First-principles data

NdCr<sub>4</sub>Al<sub>8</sub> (space group I4/mmm) | r2SCAN | total magnetic moment without the 4f contribution 0.00 μB per formula unit
HoCoB<sub>5</sub>O<sub>10</sub> (space group P2<sub>1</sub>/c) | r2SCAN+U | total magnetic moment without the 4f contribution 3 μB per formula unit | magnetic polarization J with 4f moments omitted 0.23 T
ErMnGe (space group Pnma) | r2SCAN | total magnetic moment without the 4f contribution 0.00 μB per formula unit